Crystal, Symmetry, Method, Result
monoclinic Pb3TlBr7, No. 12, HSE06, calculated direct band gap 3.53 eV; calculated fundamental gap including spin–orbit effects 2.85 eV; calculated smallest direct gap including spin–orbit coupling (SOC) 2.93 eV
rhombohedral MoFe2O6, No. 160, r2SCAN+U, calculated direct band gap 2.41 eV